Calculated properties

compound, symmetry, theory, μ_0M_s [T], spin polarization at the Fermi level [%]
RhPd2Pt2, C2/m, r2SCAN meta-GGA, 0.42, -3